orthorhombic C6HCl6N (Pbcm) by r2SCAN+rVV10 → calculated Eg^dir 3.49 eV